Simulation summary

| Crystal | Symmetry | Case | Method | Result |
|---|---|---|---|---|
| rhombohedral Pd4SiSb7 | R3, no. 146 | - | r2SCAN meta-GGA | density 8.08 g/cm³; cohesive energy 3.52 eV/atom; states at Fermi level 0.355 per eV per atom |
| Ta3O4N | P63/m | - | r2SCAN meta-GGA | density 10.86 g/cm³; energy above competing phases 47 meV/atom; cohesive energy 7.48 eV/atom; states at Fermi level 0.01 per eV per atom |
| cubic LiIn4GeBi3 | P-43m, no. 215 | - | r2SCAN+rVV10 | density 6.75 g/cm³; energy above competing phases 15 meV/atom; cohesive energy 2.77 eV/atom; states at Fermi level 0.02 per eV per atom |
| SrN2 | C2/c | - | r2SCAN meta-GGA | density 4.16 g/cm³; energy above competing phases 10 meV/atom; cohesive energy 4.44 eV/atom; states at Fermi level 0.15 per eV per atom |
| monoclinic ordered Mg0.25Hg0.75O | C2, no. 5 | - | r2SCAN+rVV10 | density 9.95 g/cm³; energy above competing phases 37 meV/atom; cohesive energy 2.99 eV/atom |
| monoclinic Fe8Ga | C2/m, no. 12 | - | r2SCAN meta-GGA | density 8.00 g/cm³; energy above competing phases 0 meV/atom; cohesive energy 4.52 eV/atom; states at Fermi level 0.42 per eV per atom |
| orthorhombic PdTe5 | Cmmm, no. 65 | - | GGA-PBEsol | density 7.235 g/cm³; mean distance to the nearest neighbour 2.839 Å; lattice constant a 4.050 Å; lattice constant b 14.26 Å; lattice constant c 5.918 Å; mean distance from the Pd site to its 6 nearest neighbours 2.785 Å |
| triclinic KGa2Mo2O8(AsO4) | P-1, no. 2 | spin-paired calculation | r2SCAN+rVV10 | density 4.18 g/cm³; cohesive energy 5.13 eV/atom |